We ran PBEsol+DMFT on 1T-VSe₂ and found that its electronic specific heat coefficient is 12.009 mJ/(mol K²).

We ran PBEsol+DMFT on PbRu2O6 (P-31m) and found that its electronic specific heat coefficient is 15.975 mJ/(mol K²).

We ran PBEsol+DMFT on Ru₃GaGe₂ (P6/mmm, No. 191) (P6/mmm ordering, 60% unlike pairs) and found that its electronic specific heat coefficient is 23.988 mJ/(mol K²).

When W₂Ir₃Co₃ (P-6m2, No. 187) (ε_biax = +0.75% in the (11-20) plane) is calculated with PBEsol+DMFT, the electronic specific heat coefficient is 26.272 mJ/(mol K²).